Au2Sb3 (#166) by r2SCAN+rVV10 -> modulus of rigidity 26.0 GPa, elastic modulus 69.9 GPa, Poisson's ratio σ 0.35, volumetric mass density 10.5 g cm⁻³, inverse volume compressibility 75.9 GPa, universal anisotropy index (5G_V/GR + KV/KR − 6) 3.6
CaSiN2 (Pbca) by DFT (r2SCAN) -> modulus of rigidity 90.9 GPa, elastic modulus 226 GPa, Poisson's ratio σ 0.24, volumetric mass density 3.31 g cm⁻³, inverse volume compressibility 142 GPa, universal anisotropy index (5G_V/GR + KV/KR − 6) 0.84
PbCs4O4 (#14) by r2SCAN+rVV10 -> modulus of rigidity 8.8 GPa, elastic modulus 23.7 GPa, Poisson's ratio σ 0.35, volumetric mass density 5.72 g cm⁻³, inverse volume compressibility 25.8 GPa, universal anisotropy index (5G_V/GR + KV/KR − 6) 1.0
K2LiGaBi2 (Ibam) by r2SCAN+rVV10 -> modulus of rigidity 12.4 GPa, elastic modulus 31.2 GPa, Poisson's ratio σ 0.26, volumetric mass density 5.07 g cm⁻³, inverse volume compressibility 21.2 GPa, universal anisotropy index (5G_V/GR + KV/KR − 6) 0.42
Sn5Cu2Ca5 (#71) by DFT (r2SCAN) -> modulus of rigidity 29.4 GPa, elastic modulus 73.6 GPa, Poisson's ratio σ 0.25, volumetric mass density 4.99 g cm⁻³, inverse volume compressibility 48.9 GPa, universal anisotropy index (5G_V/GR + KV/KR − 6) 0.54
Ga3IrY (#221) by DFT (r2SCAN) -> modulus of rigidity 62.5 GPa, elastic modulus 161 GPa, Poisson's ratio σ 0.29, volumetric mass density 9.38 g cm⁻³, inverse volume compressibility 128 GPa, universal anisotropy index (5G_V/GR + KV/KR − 6) 0.14
CuPt2Pd (#74) by DFT (r2SCAN) -> modulus of rigidity 77.1 GPa, elastic modulus 207 GPa, Poisson's ratio σ 0.35, volumetric mass density 16.2 g cm⁻³, inverse volume compressibility 225 GPa, universal anisotropy index (5G_V/GR + KV/KR − 6) 0.55
FeCoB (Pmma) by DFT (r2SCAN) -> modulus of rigidity 154 GPa, elastic modulus 383 GPa, Poisson's ratio σ 0.25, volumetric mass density 7.68 g cm⁻³, inverse volume compressibility 250 GPa, universal anisotropy index (5G_V/GR + KV/KR − 6) 0.33
YRuSi (Pnma) by DFT (r2SCAN) -> modulus of rigidity 55.0 GPa, elastic modulus 146 GPa, Poisson's ratio σ 0.32, volumetric mass density 6.76 g cm⁻³, inverse volume compressibility 138 GPa, universal anisotropy index (5G_V/GR + KV/KR − 6) 0.93
PtCaO3 (#63) by r2SCAN+rVV10 -> modulus of rigidity 83 GPa, elastic modulus 215 GPa
PtPd2Mn (#123) by DFT (r2SCAN) -> modulus of rigidity 63.1 GPa, elastic modulus 170 GPa, Poisson's ratio σ 0.34, volumetric mass density 12.9 g cm⁻³, inverse volume compressibility 180 GPa, universal anisotropy index (5G_V/GR + KV/KR − 6) 0.94
Ir2SrBa (#38) by DFT (r2SCAN) -> modulus of rigidity 21.9 GPa, elastic modulus 58.2 GPa, Poisson's ratio σ 0.33, volumetric mass density 8.57 g cm⁻³, inverse volume compressibility 52.2 GPa, universal anisotropy index (5G_V/GR + KV/KR − 6) 1.8
CaLaPt2As2 (P-3m1) by DFT (r2SCAN) -> modulus of rigidity 39.7 GPa, elastic modulus 105 GPa, Poisson's ratio σ 0.32, volumetric mass density 9.05 g cm⁻³, inverse volume compressibility 87.7 GPa, universal anisotropy index (5G_V/GR + KV/KR − 6) 0.71
ZrSc4N4 (#87) by DFT (r2SCAN) -> modulus of rigidity 125 GPa, elastic modulus 303 GPa
Al3PdZr2 (#166) by DFT (r2SCAN) -> modulus of rigidity 82.8 GPa, elastic modulus 206 GPa, Poisson's ratio σ 0.24, volumetric mass density 5.89 g cm⁻³, inverse volume compressibility 132 GPa, universal anisotropy index (5G_V/GR + KV/KR − 6) 0.02
Ni20Zr6P13 (#174) by DFT (r2SCAN) -> modulus of rigidity 91 GPa, elastic modulus 239 GPa
Sb2As3Se9 (#14) by r2SCAN+rVV10 -> modulus of rigidity 11 GPa, elastic modulus 28 GPa
Pd3Pt4In2 (C2/m) by DFT (r2SCAN) -> modulus of rigidity 54.1 GPa, elastic modulus 149 GPa, Poisson's ratio σ 0.37, volumetric mass density 15.3 g cm⁻³, inverse volume compressibility 197 GPa, universal anisotropy index (5G_V/GR + KV/KR − 6) 0.73
Bi2Ca3O (#63) by r2SCAN+rVV10 -> modulus of rigidity 25.9 GPa, elastic modulus 65.2 GPa, Poisson's ratio σ 0.26, volumetric mass density 5.83 g cm⁻³, inverse volume compressibility 45.4 GPa, universal anisotropy index (5G_V/GR + KV/KR − 6) 0.40
Al2CaSrSi2 (#164) by DFT (r2SCAN) -> modulus of rigidity 42.9 GPa, elastic modulus 103 GPa, Poisson's ratio σ 0.20, volumetric mass density 2.78 g cm⁻³, inverse volume compressibility 53.3 GPa, universal anisotropy index (5G_V/GR + KV/KR − 6) 0.42
InCaGe (#12) by DFT (r2SCAN) -> modulus of rigidity 20.8 GPa, elastic modulus 54.8 GPa, Poisson's ratio σ 0.31, volumetric mass density 5.14 g cm⁻³, inverse volume compressibility 48.5 GPa, universal anisotropy index (5G_V/GR + KV/KR − 6) 2.2
SnIr2S5 (P2/m) by r2SCAN+rVV10 -> modulus of rigidity 34.8 GPa, elastic modulus 86.8 GPa, Poisson's ratio σ 0.25, volumetric mass density 7.11 g cm⁻³, inverse volume compressibility 39.2 GPa, universal anisotropy index (5G_V/GR + KV/KR − 6) 5.2
CaBe2Ge2-type Ni2PrAs2 by DFT (r2SCAN) -> modulus of rigidity 59 GPa, elastic modulus 154 GPa
Al3Pd2O7 (#143) by DFT (r2SCAN) -> modulus of rigidity 107 GPa, elastic modulus 275 GPa
AlBa3P3 (#62) by r2SCAN+rVV10 -> modulus of rigidity 22.0 GPa, elastic modulus 55.4 GPa, Poisson's ratio σ 0.26, volumetric mass density 4.24 g cm⁻³, inverse volume compressibility 37.8 GPa, universal anisotropy index (5G_V/GR + KV/KR − 6) 0.14
In7Pd2Sc (#139) by DFT (r2SCAN) -> modulus of rigidity 33.1 GPa, elastic modulus 87.1 GPa, Poisson's ratio σ 0.31, volumetric mass density 7.98 g cm⁻³, inverse volume compressibility 78.1 GPa, universal anisotropy index (5G_V/GR + KV/KR − 6) 0.10
CoFe4V (#123) by DFT (r2SCAN) -> modulus of rigidity 95 GPa, elastic modulus 240 GPa
Al2Mg2S5 (#164) by r2SCAN+rVV10 -> modulus of rigidity 26.7 GPa, elastic modulus 67.2 GPa, Poisson's ratio σ 0.26, volumetric mass density 2.44 g cm⁻³, inverse volume compressibility 42.4 GPa, universal anisotropy index (5G_V/GR + KV/KR − 6) 1.6
Ir2PdBiO6 (#65) by DFT (r2SCAN) -> modulus of rigidity 74.9 GPa, elastic modulus 202 GPa
In2AuDy (#139) by DFT (r2SCAN) -> modulus of rigidity 33 GPa, elastic modulus 86 GPa
PtFe15 (#221) by DFT (r2SCAN) -> modulus of rigidity 67 GPa, elastic modulus 178 GPa
TiHfCN (#160) by DFT (r2SCAN) -> modulus of rigidity 195 GPa, elastic modulus 470 GPa